PBEsol, with HSE06's band energies gives Rb3Ag3As2 (#166) a momentum relaxation time of holes of 5 fs, a size of the Seebeck coefficient with 10¹⁸ holes per cm³, by that model of 610 μV/K, a holes' density-of-states mass on HSE06's bands of 2.09 mₑ, a weighted hole mobility, the mobility times the density-of-states mass to the power 3/2 of 23 cm²/(V s) and a hole mobility in the basal plane, where the crystal is tetragonal, trigonal or hexagonal of 7 cm²/(V s).
PBEsol, with HSE06's band energies predicts that MgZrN2 (I41/amd) has a momentum relaxation time of holes of 60 fs, a hole mobility along c, where the crystal is tetragonal, trigonal or hexagonal of 120 cm²/(V s), a hole mobility from full matrix elements, along the best axis of 160 cm²/(V s), a size of the Seebeck coefficient with 10¹⁸ holes per cm³, by that model of 460 μV/K, a holes' density-of-states mass on HSE06's bands of 0.99 mₑ and an electron mobility in the basal plane, where the crystal is tetragonal, trigonal or hexagonal of 700 cm²/(V s).